r²SCAN + spin-orbit coupling gives electrons in Ba5PtSe4 (I4/mmm) a highest power factor normalised by the relaxation time at 300 K of 7.5 ×10¹⁰ W/(m K² s), a highest power factor normalised by the relaxation time at 600 K of 14 ×10¹⁰ W/(m K² s) and a highest power factor normalised by the relaxation time at 900 K of 20 ×10¹⁰ W/(m K² s). r²SCAN + spin-orbit coupling gives holes in hexagonal BaCuP (P6_3/mmc) (remark: The undoped crystal's own electrons and holes change the coefficient by 10 μV/K or more up to 10²⁰ per cm³ at 300 K, up to 10²¹ at 600 K and up to 10²¹ at 900 K, and the second set's often at heavier doping and lower temperature too. Those values, of which some even have their sign reversed, hang on the overlap, and on giving electrons and holes the same relaxation time. r2SCAN can close a real gap. HSE06 gives these bands no gap) a highest power factor normalised by the relaxation time at 300 K of 2.2 ×10¹⁰ W/(m K² s), a highest power factor normalised by the relaxation time at 600 K of 8.2 ×10¹⁰ W/(m K² s) and a highest power factor normalised by the relaxation time at 900 K of 15 ×10¹⁰ W/(m K² s). HSE06 + spin-orbit coupling gives electrons as charge carriers in monoclinic GeNb2O6 (C2/c) a highest power factor normalised by the relaxation time at 300 K of 15 ×10¹⁰ W/(m K² s), a highest power factor normalised by the relaxation time at 600 K of 22 ×10¹⁰ W/(m K² s) and a highest power factor normalised by the relaxation time at 900 K of 27 ×10¹⁰ W/(m K² s). HSE06 + spin-orbit coupling predicts that electrons as charge carriers in rhombohedral Pb8Zn(BO3)6 (R-3) has a highest power factor normalised by the relaxation time at 300 K of 12 ×10¹⁰ W/(m K² s), a highest power factor normalised by the relaxation time at 600 K of 14 ×10¹⁰ W/(m K² s) and a highest power factor normalised by the relaxation time at 900 K of 15 ×10¹⁰ W/(m K² s).